First-principles data

RhZn₂ (space group Cmcm, orthorhombic) | PET-MAD, by thermodynamic integration | melting point predicted by a universal machine-learning interatomic potential 1334 K | heat of fusion by a universal potential 52.2 kJ/mol | volume change on fusion calculated with a universal interatomic potential 6.5 %
Zr₃Nb₂Si₄ (space group P4₁2₁2, tetragonal) | PET-MAD, by thermodynamic integration | melting point predicted by a universal machine-learning interatomic potential 2491 K | heat of fusion by a universal potential 444.6 kJ/mol | volume change on fusion calculated with a universal interatomic potential 7.2 %
Y2Pt3Si2 (space group Pbam) | PET-MAD, by thermodynamic integration | melting point predicted by a universal machine-learning interatomic potential 1431 K | heat of fusion by a universal potential 131.6 kJ/mol | volume change on fusion calculated with a universal interatomic potential 8.5 %
Mg₂CuAl₃ (space group P6₃/mmc, hexagonal) | PET-MAD, by thermodynamic integration | melting point predicted by a universal machine-learning interatomic potential 765 K | heat of fusion by a universal potential 66.6 kJ/mol | volume change on fusion calculated with a universal interatomic potential 5.5 %
Cu₃Be₂Zn (space group P4/mmm, tetragonal) | PET-MAD, by thermodynamic integration | melting point predicted by a universal machine-learning interatomic potential 894 K | heat of fusion by a universal potential 62.4 kJ/mol | volume change on fusion calculated with a universal interatomic potential 3.4 %
CePtSi (space group P-6m2, hexagonal) | PET-OMat, by thermodynamic integration | melting point predicted by a universal machine-learning interatomic potential 1775 K | heat of fusion by a universal potential 111.0 kJ/mol | volume change on fusion calculated with a universal interatomic potential 11.9 %
Nb₃Bi (space group Pm-3n, cubic) | PET-MAD, by thermodynamic integration | melting point predicted by a universal machine-learning interatomic potential 1469 K | heat of fusion by a universal potential 83.2 kJ/mol | volume change on fusion calculated with a universal interatomic potential 17.4 %
Sc₃Pt₄Si₄ (space group Immm, orthorhombic) | PET-MAD, by thermodynamic integration | melting point predicted by a universal machine-learning interatomic potential 1629 K | heat of fusion by a universal potential 305 kJ/mol | volume change on fusion calculated with a universal interatomic potential 7.0 %
Zr₅Sn₃B (space group P6₃/mcm, hexagonal) | PET-MAD, by thermodynamic integration | melting point predicted by a universal machine-learning interatomic potential 2410 K | heat of fusion by a universal potential 415.8 kJ/mol | volume change on fusion calculated with a universal interatomic potential 9.0 %
LuPtGe (space group Pnma, orthorhombic) | PET-MAD, by thermodynamic integration | melting point predicted by a universal machine-learning interatomic potential 1848 K | heat of fusion by a universal potential 97.8 kJ/mol | volume change on fusion calculated with a universal interatomic potential 9.1 %
ScPt₂Al (space group P6₃/mmc, hexagonal) | PET-MAD, by thermodynamic integration | melting point predicted by a universal machine-learning interatomic potential 1267 K | heat of fusion by a universal potential 60.0 kJ/mol | volume change on fusion calculated with a universal interatomic potential 0.9 %
TiCu₄ (space group Pnma, orthorhombic) | PET-MAD, by thermodynamic integration | melting point predicted by a universal machine-learning interatomic potential 1231 K | heat of fusion by a universal potential 64.5 kJ/mol | volume change on fusion calculated with a universal interatomic potential 4.0 % [experimental value: melting point 890 °C (β, incongruent, peritectic)]